DFT results

At the r²SCAN+rVV10 level, Cs2AgSbCl6 double perovskite(1 1 0) surface (top layer half a plane of Cl, then Cs2AgSbCl2, from the bulk band edges) shows an E_vac − E_VBM of 5.34 eV.
According to r2SCAN meta-GGA, Sc2VGaC [P4/mmm] has a magnetic moment of 0.36 μB/atom.
According to r²SCAN+rVV10 shifted to the HSE06 gap, KSrBiCl6 [P-31c] has a direct absorption edge (α = 1 μm⁻¹) of 5.30 eV, a calculated optical absorption onset relative to Eg of 0.02 eV, a direct absorption edge (α = 10 μm⁻¹) of 5.34 eV, an α_dir(589 nm) of 0.00 per μm and a maximum theoretical PV efficiency for a 0.5-micrometer-thick absorber (direct absorption only) of 0.0 %.
At the r2SCAN meta-GGA level, Ag2CdSiSe2S2 [C2] (remark: signs depend on the cell's orientation) shows a d34 of -9.1 pC/N and a d36 of -11.5 pC/N.
At the DFT (PBEsol) level, MnTl12 [Im-3] shows an average volume per atom of 27.4 Å³/atom.
According to r²SCAN+rVV10, Pt(110)/1L ZrSe3 (remark: the sheet didn't stay whole) has a rigid work of separation of 2.21 J m⁻², an out-of-plane spacing between the 2D layer and the electrode of 2.40 Å, a WF of the contact of 5.61 eV and a change in vacuum level upon adsorption of the 2D material of -0.617 eV.
According to HSE06 hybrid DFT, Na2Hg2CdS4 [Pbcn] has a calculated smallest valence-to-conduction band separation at the same k-point of 2.63 eV and a calculated Eg (with SOC) of 2.63 eV.
At the r2SCAN meta-GGA level, Co7Ge2 [Cmcm] shows a density of 9.13 g/cm³, an energy above the lowest-energy combination of other phases of 94 meV atom⁻¹, a cohesive energy of the solid of 4.49 eV/atom and a total density of states (TDOS) at EF of 0.70 per eV per atom.
At the r²SCAN+rVV10 level, SrLaAuTe2Se [Cmcm] shows a shear modulus of elasticity of 23.7 GPa, a tensile modulus of 60.7 GPa, a Poisson ratio of 0.28, a density of 7.01 g/cm³, a modulus of hydrostatic compression of 46.6 GPa and a universal anisotropy of 0.19.
According to DFT-LDA, SrCaMgGa7 [P-4m2] (remark: doubtful) has an electronic DOS in a window of about ±0.4 eV centered on the Fermi energy of 0.247 states/eV per atom.
At the r2SCAN meta-GGA level, ordered In0.25Al0.75P0.5Sb0.5 [Cm] (ε_biax = -1% in the (001) plane) shows a lowest ω_opt(Γ) (< 0 if imaginary) of 53.83 cm^-1.
At the r²SCAN shifted to the HSE06 gap level, K2RhF6 [P-3m1] shows an index of refraction at 589 nm for light polarized perpendicular to the c-axis of 1.73 and a RI at 589 nm (along c) of 1.63.